Calculated properties

At the r2SCAN level, Au-substituted Ag<sub>9</sub>In<sub>4</sub> (11 of 36 Ag sites) shows a relative formation volume ΔV<sub>f</sub>/V<sub>elements</sub> of -6.11 %, a heat of formation (ΔH<sub>form</sub>) of -0.124 eV/atom and an E<sub>hull</sub> (compound itself excluded from the hull) of 0.024 eV/atom. At the r2SCAN level, Sb-substituted Cu<sub>3</sub>Sn (4 of 10 Sn sites) shows a relative formation volume ΔV<sub>f</sub>/V<sub>elements</sub> of -10.4 %, a heat of formation (ΔH<sub>form</sub>) of 0.0374 eV/atom and an E<sub>hull</sub> (compound itself excluded from the hull) of 0.053 eV/atom. According to r2SCAN, co-substituted NiBi<sub>2</sub> (Au on 2/8 Ni sites, Pb on 5/16 Bi sites) has a relative formation volume ΔV<sub>f</sub>/V<sub>elements</sub> of -9.31 %, a heat of formation (ΔH<sub>form</sub>) of 0.00960 eV/atom and an E<sub>hull</sub> (compound itself excluded from the hull) of 0.030 eV/atom. At the r2SCAN level, PdSn<sub>4</sub> shows a relative formation volume ΔV<sub>f</sub>/V<sub>elements</sub> of -3.63 %, a heat of formation (ΔH<sub>form</sub>) of -121.0 kJ/mol, an E<sub>hull</sub> (compound itself excluded from the hull) of 0.305 kJ/mol, a Young's modulus of elasticity of 69.3 GPa, a B of 65 GPa and a modulus of rigidity (G) of 26 GPa.